DFT results

At the DFT (r2SCAN) level, antiperovskite Ni₃MgC shows a unit-cell volume of 54.15 Å³, a number of formula units Z of 1 and a volume per atom of 10.83 Å³.